{"formula": "BaMoWO6", "sg": "P312", "xc": "r²SCAN+rVV10", "remark": "another spin order may be lower", "magnetic moment [μB/formula unit]": 2.00}
{"formula": "Os3S4Sb2", "sg": "#14", "xc": "r²SCAN+rVV10", "net moment [μB/formula unit]": 0.00}
{"formula": "BCMn2O6", "sg": "#1", "xc": "r2SCAN", "magnetic moment [μB/formula unit]": 0.00}
{"formula": "CuHf2Pd", "sg": "#225", "xc": "PBE", "magnetic moment [μB/formula unit]": 0.00}
{"formula": "ErPtCu4", "sg": "R3m", "xc": "r2SCAN", "remark": "4f moments left out", "net moment [μB/formula unit]": 0.00}
{"formula": "GaGeSe", "sg": "R-3m", "xc": "r²SCANh", "total magnetic moment per formula unit [μB]": 0.00}
{"formula": "C15b Ni5Zr", "xc": "OFR2", "magnetic moment [μB per formula unit]": 0.60}
{"formula": "AcBiPd", "sg": "#216", "xc": "r2SCAN", "total magnetic moment [μB per formula unit]": 0.00}
{"formula": "Co10FeNi", "sg": "#25", "xc": "r2SCAN", "remark": "another spin order may be lower", "magnetic moment [μB/formula unit]": 20.56}
{"formula": "MnPt", "sg": "#123", "xc": "HSE12", "net magnetic moment per formula unit [μB]": 0.00}
{"formula": "Ag8Al7MoO16", "sg": "#164", "xc": "r²SCANh", "remark": "the magnetic order is undecided", "net magnetic moment [μB per formula unit]": 0.00}
{"formula": "CsNi8Si8", "sg": "#83", "xc": "r2SCAN", "total magnetic moment per formula unit [μB]": 0.00}